* Se1 Sn1 Te2 Tl4 in I4cm: HSE06 with spin-orbit coupling HSE06+SOC band gap 0.32 eV, spin splitting at the top of the valence band with the HSE06 hybrid functional 1 meV, αR (VBM, HSE06) 0.14 eV Å, HSE06 share of the spin texture along one axis near the VBM 50 %, overall single-axis fraction of the VBM spin texture (HSE06) 50 %, conduction-band-edge spin splitting calculated with HSE06 0.000 meV